Task: estimate the DFT-r2SCAN result for Lu7YO12 (lutetium yttrium oxide) in I212121, No. 24.
Answer: 5d-projected electron count per Lu site in the occupied bands 1.2, centre of gravity of the occupied Lu 5d states with respect to the top of the valence band -2.56 eV, 4f-projected electron count per Lu site in the occupied bands 14, centre of gravity of the occupied Lu 4f states with respect to the top of the valence band -1.61 eV, 4d-projected electron count per Y site in the occupied bands 1.2 and centre of gravity of the occupied Y 4d states with respect to the top of the valence band -2.52 eV

Task: estimate the r²SCAN+rVV10 result for IrBr2Cl2 in P2/m, No. 10.
Answer: 5d-projected electron count per Ir site in the occupied bands 7.3, occupied Ir 5d band centre relative to EF -3.08 eV, 4p-projected electron count per Br site in the occupied bands 5.1, occupied Br 4p band centre relative to EF -2.81 eV, 3p-projected electron count per Cl site in the occupied bands 5.3 and occupied Cl 3p band centre relative to EF -3.12 eV

Q: What does DFT-r2SCAN give for Pb8Zr5Ti3O24 (lead zirconium titanium oxide) in Pm, No. 6?
A: The 6s-projected electron count per Pb site in the occupied bands is 1.8, the centre of gravity of the occupied Pb 6s states with respect to the top of the valence band is -5.60 eV, the 6p-projected electron count per Pb site in the occupied bands is 0.9, the centre of gravity of the occupied Pb 6p states with respect to the top of the valence band is -3.10 eV, the 4d-projected electron count per Zr site in the occupied bands is 1.8 and the centre of gravity of the occupied Zr 4d states with respect to the top of the valence band is -3.44 eV.

Q: What does DFT-r2SCAN give for the Co-Ru-Zn-Sn compound CoRuZnSn in F-43m, No. 216?
A: The 5s-projected electron count per Sn site in the occupied bands is 1.3, the occupied Sn 5s band centre relative to EF is -8.70 eV, the 5p-projected electron count per Sn site in the occupied bands is 3.0 and the occupied Sn 5p band centre relative to EF is -4.29 eV.

Q: What does DFT-r2SCAN give for Bi2RuO6 (bismuth ruthenium oxide) in C2/m, No. 12?
A: The 2p-projected electron count per O site in the occupied bands is 4.9 and the centre of gravity of the occupied O 2p states with respect to the top of the valence band is -3.53 eV.

Task: estimate the DFT-r2SCAN result for the Nb-Mn-Ru compound Nb3Mn8Ru in P3m1, No. 156.
Answer: 4d-projected electron count per Nb site in the occupied bands 4.4, occupied Nb 4d band centre relative to EF -2.09 eV, 3d-projected electron count per Mn site in the occupied bands 5.7, occupied Mn 3d band centre relative to EF -2.96 eV, 4d-projected electron count per Ru site in the occupied bands 7.4 and occupied Ru 4d band centre relative to EF -2.35 eV

Task: estimate the DFT-r2SCAN result for Zr2ZnAl in Cmmm.
Answer: 4d-projected electron count per Zr site in the occupied bands 3.3, occupied Zr 4d band centre relative to EF -1.68 eV, 3d-projected electron count per Zn site in the occupied bands 9.9, occupied Zn 3d band centre relative to EF -7.21 eV, 3p-projected electron count per Al site in the occupied bands 2.4 and occupied Al 3p band centre relative to EF -2.55 eV

Q: What does DFT-r2SCAN give for the Sc-Fe-Ag compound Sc3FeAg in P21/m, No. 11?
A: The 3d-projected electron count per Sc site in the occupied bands is 1.8, the occupied Sc 3d band centre relative to EF is -1.37 eV, the 3d-projected electron count per Fe site in the occupied bands is 6.9, the occupied Fe 3d band centre relative to EF is -2.36 eV, the 4d-projected electron count per Ag site in the occupied bands is 9.7 and the occupied Ag 4d band centre relative to EF is -5.40 eV.

Task: estimate the r²SCAN+rVV10 result for NbNi2TeSe2 in P21/m.
Answer: 5p-projected electron count per Te site in the occupied bands 4.2, occupied Te 5p band centre relative to EF -3.45 eV, 4p-projected electron count per Se site in the occupied bands 4.4 and occupied Se 4p band centre relative to EF -3.83 eV

Q: What does r²SCAN+U give for Cr2ZnGeO6 in R3, No. 146?
A: The 3d-projected electron count per Zn site in the occupied bands is 9.9, the centre of gravity of the occupied Zn 3d states with respect to the top of the valence band is -4.98 eV, the 3d-projected electron count per Cr site in the occupied bands is 4.1, the centre of gravity of the occupied Cr 3d states with respect to the top of the valence band is -2.22 eV, the 4s-projected electron count per Ge site in the occupied bands is 0.6 and the centre of gravity of the occupied Ge 4s states with respect to the top of the valence band is -8.08 eV.

Task: estimate the DFT-r2SCAN result for the La-Ru-Rh-Pt compound La8RuRh2Pt in P2/m, No. 10.
Answer: 5d-projected electron count per La site in the occupied bands 2.0, occupied La 5d band centre relative to EF -1.85 eV, 4f-projected electron count per La site in the occupied bands 0.2, occupied La 4f band centre relative to EF -2.14 eV, 4d-projected electron count per Ru site in the occupied bands 7.4 and occupied Ru 4d band centre relative to EF -2.24 eV

Q: What does DFT-r2SCAN give for NpOsSi (neptunium osmium silicide) in Pnma, No. 62?
A: The 6d-projected electron count per Np site in the occupied bands is 2.8, the occupied Np 6d band centre relative to EF is -2.98 eV, the 5f-projected electron count per Np site in the occupied bands is 4.0, the occupied Np 5f band centre relative to EF is -1.07 eV, the 5d-projected electron count per Os site in the occupied bands is 7.0 and the occupied Os 5d band centre relative to EF is -2.82 eV.

Task: estimate the DFT-r2SCAN result for V12Al3As (vanadium aluminum arsenide) in Pmmm, No. 47.
Answer: 3d-projected electron count per V site in the occupied bands 4.0, occupied V 3d band centre relative to EF -1.44 eV, 3p-projected electron count per Al site in the occupied bands 2.6, occupied Al 3p band centre relative to EF -2.57 eV, 4s-projected electron count per As site in the occupied bands 1.5 and occupied As 4s band centre relative to EF -12.50 eV

Task: estimate the DFT-r2SCAN result for the Y-Fe-Sn compound Y6FeSn2 in P-62m, No. 189.
Answer: 5p-projected electron count per Sn site in the occupied bands 3.3 and occupied Sn 5p band centre relative to EF -1.90 eV

Task: estimate the r²SCAN+U result for NiCr7O12 (nickel chromium oxide) in R3c, No. 161.
Answer: 3d-projected electron count per Ni site in the occupied bands 8.2, occupied Ni 3d band centre relative to EF -3.24 eV, 3d-projected electron count per Cr site in the occupied bands 4.1, occupied Cr 3d band centre relative to EF -2.56 eV, 2p-projected electron count per O site in the occupied bands 5.0 and occupied O 2p band centre relative to EF -3.91 eV

Q: What does DFT-r2SCAN give for the Y-Pt compound Y2Pt in C2/m, No. 12?
A: The 4d-projected electron count per Y site in the occupied bands is 2.0, the occupied Y 4d band centre relative to EF is -1.91 eV and the 5d-projected electron count per Pt site in the occupied bands is 9.0.

Task: estimate the DFT-r2SCAN result for Sc6AuSe3S2 in C2/m, No. 12.
Answer: 5d-projected electron count per Au site in the occupied bands 9.5, occupied Au 5d band centre relative to EF -5.57 eV, 3d-projected electron count per Sc site in the occupied bands 2.0, occupied Sc 3d band centre relative to EF -3.01 eV, 4p-projected electron count per Se site in the occupied bands 4.8 and occupied Se 4p band centre relative to EF -4.93 eV

Task: estimate the DFT-r2SCAN result for the Pd-Cu-Au compound Pd4Cu3Au2 in C2/m, No. 12.
Answer: 4d-projected electron count per Pd site in the occupied bands 9.4, occupied Pd 4d band centre relative to EF -2.35 eV, 3d-projected electron count per Cu site in the occupied bands 9.8, occupied Cu 3d band centre relative to EF -2.08 eV, 5d-projected electron count per Au site in the occupied bands 9.7 and occupied Au 5d band centre relative to EF -4.32 eV

Q: What does DFT-r2SCAN give for Rb4CdV5O15Cl in P4?
A: The 2p-projected electron count per O site in the occupied bands is 4.8, the centre of gravity of the occupied O 2p states with respect to the top of the valence band is -2.01 eV, the 3p-projected electron count per Cl site in the occupied bands is 5.7 and the centre of gravity of the occupied Cl 3p states with respect to the top of the valence band is -0.66 eV.

Q: What does DFT-r2SCAN give for YCmV2O8 in I-4m2?
A: The 3d-projected electron count per V site in the occupied bands is 2.9, the centre of gravity of the occupied V 3d states with respect to the top of the valence band is -3.81 eV, the 2p-projected electron count per O site in the occupied bands is 4.8 and the centre of gravity of the occupied O 2p states with respect to the top of the valence band is -2.78 eV.

Task: estimate the DFT-r2SCAN result for Sc6MnCu5 in Immm.
Answer: 3d-projected electron count per Sc site in the occupied bands 2.0, occupied Sc 3d band centre relative to EF -1.84 eV, 3d-projected electron count per Mn site in the occupied bands 5.5, occupied Mn 3d band centre relative to EF -3.53 eV, 3d-projected electron count per Cu site in the occupied bands 9.7 and occupied Cu 3d band centre relative to EF -3.35 eV

Task: estimate the DFT-r2SCAN result for the Hf-Pd-In compound HfPd8In2 in C2/m, No. 12.
Answer: 5p-projected electron count per In site in the occupied bands 2.0 and occupied In 5p band centre relative to EF -3.65 eV

Q: What does DFT-r2SCAN give for the V-Ni-Ga compound VNiGa2 in P4/mmm, No. 123?
A: The 4p-projected electron count per Ga site in the occupied bands is 2.4 and the occupied Ga 4p band centre relative to EF is -4.32 eV.

Q: What does DFT-r2SCAN give for the Ca-La-Ni-Pt compound CaLa2Ni2Pt7 in R-3m, No. 166?
A: The 5d-projected electron count per La site in the occupied bands is 2.2, the occupied La 5d band centre relative to EF is -3.33 eV, the 4f-projected electron count per La site in the occupied bands is 0.2, the occupied La 4f band centre relative to EF is -2.54 eV, the 3d-projected electron count per Ni site in the occupied bands is 8.8 and the occupied Ni 3d band centre relative to EF is -1.69 eV.

Q: What does DFT-r2SCAN give for the Dy-Ga compound DyGa3 in Pm-3m, No. 221?
A: The 5d-projected electron count per Dy site in the occupied bands is 2.6, the occupied Dy 5d band centre relative to EF is -2.73 eV, the 4s-projected electron count per Ga site in the occupied bands is 1.1, the occupied Ga 4s band centre relative to EF is -6.08 eV, the 4p-projected electron count per Ga site in the occupied bands is 1.9 and the occupied Ga 4p band centre relative to EF is -3.25 eV.

Q: What does r²SCAN+U give for Ba3PuTi2O9 (barium plutonium titanium oxide) in P-3m1, No. 164?
A: The 3d-projected electron count per Ti site in the occupied bands is 1.9, the centre of gravity of the occupied Ti 3d states with respect to the top of the valence band is -3.55 eV, the 2p-projected electron count per O site in the occupied bands is 5.0 and the centre of gravity of the occupied O 2p states with respect to the top of the valence band is -2.60 eV.

Task: estimate the DFT-r2SCAN result for CaAl2Si2 in P63/mmc.
Answer: 3p-projected electron count per Al site in the occupied bands 2.0, occupied Al 3p band centre relative to EF -4.56 eV, 3p-projected electron count per Si site in the occupied bands 3.5 and occupied Si 3p band centre relative to EF -2.84 eV

Q: What does r²SCAN+U give for KLiPu2Cl8 in P2/m?
A: The 3p-projected electron count per K site in the occupied bands is 6.0, the centre of gravity of the occupied K 3p states with respect to the top of the valence band is -12.19 eV, the 6d-projected electron count per Pu site in the occupied bands is 1.7, the 5f-projected electron count per Pu site in the occupied bands is 5.2, the centre of gravity of the occupied Pu 5f states with respect to the top of the valence band is -0.49 eV and the 3p-projected electron count per Cl site in the occupied bands is 5.5.

Task: estimate the DFT-r2SCAN result for LuUCu4Si4 (lutetium uranium copper silicide) in P4/mmm, No. 123.
Answer: 5d-projected electron count per Lu site in the occupied bands 2.4, occupied Lu 5d band centre relative to EF -3.39 eV, 4f-projected electron count per Lu site in the occupied bands 14, occupied Lu 4f band centre relative to EF -5.20 eV, 6d-projected electron count per U site in the occupied bands 3.0 and occupied U 6d band centre relative to EF -3.42 eV

Task: estimate the r²SCAN+rVV10 result for Tl3IClF in P21/m, No. 11.
Answer: 6s-projected electron count per Tl site in the occupied bands 1.8, centre of gravity of the occupied Tl 6s states with respect to the top of the valence band -3.49 eV, 6p-projected electron count per Tl site in the occupied bands 0.8, centre of gravity of the occupied Tl 6p states with respect to the top of the valence band -2.99 eV, 5p-projected electron count per I site in the occupied bands 5.2 and centre of gravity of the occupied I 5p states with respect to the top of the valence band -1.14 eV

Task: estimate the DFT-r2SCAN result for the Pt-Cu-Al compound Pt6Cu3Al in P21/m, No. 11.
Answer: 5d-projected electron count per Pt site in the occupied bands 9.1, occupied Pt 5d band centre relative to EF -3.35 eV, 3d-projected electron count per Cu site in the occupied bands 9.7, occupied Cu 3d band centre relative to EF -2.32 eV, 3p-projected electron count per Al site in the occupied bands 2.2 and occupied Al 3p band centre relative to EF -4.99 eV

Task: estimate the DFT-r2SCAN result for BiIrSe (bismuth iridium selenide) in P213, No. 198.
Answer: 6s-projected electron count per Bi site in the occupied bands 1.8, centre of gravity of the occupied Bi 6s states with respect to the top of the valence band -10.82 eV, 6p-projected electron count per Bi site in the occupied bands 3.0, centre of gravity of the occupied Bi 6p states with respect to the top of the valence band -3.14 eV, 5d-projected electron count per Ir site in the occupied bands 8.0 and centre of gravity of the occupied Ir 5d states with respect to the top of the valence band -2.34 eV